DFT results

Task: estimate the DFT (r2SCAN) result for Sr2TaN3 (space group Cmc21) (remark: signs depend on the cell's orientation).
Answer: EO coefficient r33 3.05 pm/V, EO coefficient r23 -1.61 pm/V, EO coefficient r42 -1.52 pm/V, EO coefficient r13 -1.05 pm/V and EO coefficient r51 -0.61 pm/V

Task: estimate the DFT (r2SCAN) result for ZnCN₂ (zinc cyanamide) (space group No. 122) (remark: signs depend on the cell's orientation).
Answer: EO coefficient r63 1.13 pm/V and EO coefficient r41 -0.63 pm/V

Task: estimate the r2SCAN and r2SCAN+rVV10 result for InPSeS3 (space group P1) (remark: signs depend on the cell's orientation).
Answer: EO coefficient r52 4.83 pm/V, EO coefficient r41 4.74 pm/V, EO coefficient r63 4.44 pm/V, EO coefficient r13 4.23 pm/V, EO coefficient r23 -4.21 pm/V and EO coefficient r51 4.19 pm/V

Task: estimate the DFT (r2SCAN) result for Na₂PtSe₂ (sodium platinum selenide) (space group No. 36) (remark: signs depend on the cell's orientation).
Answer: EO coefficient r51 -3.55 pm/V, EO coefficient r33 1.63 pm/V, EO coefficient r13 -1.54 pm/V, EO coefficient r23 -1.29 pm/V and EO coefficient r42 0.24 pm/V

Q: What does DFT (r2SCAN) give for SrZnO2 (space group Pna21) (remark: signs depend on the cell's orientation)?
A: The EO coefficient r33 is -2.08 pm/V, the EO coefficient r13 is 1.34 pm/V, the EO coefficient r51 is 1.03 pm/V, the EO coefficient r23 is 0.85 pm/V and the EO coefficient r42 is 0.82 pm/V.

Task: estimate the r2SCAN and r2SCAN+rVV10 result for Cu₄ZrTe₄ (copper zirconium telluride) (space group No. 121) (remark: signs depend on the cell's orientation).
Answer: EO coefficient r63 2.89 pm/V and EO coefficient r41 2.61 pm/V

Q: What does DFT (r2SCAN) give for CaAg2F8 (space group I422) (remark: signs depend on the cell's orientation)?
A: The EO coefficient r41 is -0.81 pm/V.

Q: What does DFT (r2SCAN) give for ordered ZnSe₀.₂S₀.₈ (space group No. 156) (remark: signs depend on the cell's orientation)?
A: The EO coefficient r33 is 2.03 pm/V, the EO coefficient r13 is -0.94 pm/V, the EO coefficient r51 is -0.91 pm/V and the EO coefficient r22 is 0.04 pm/V.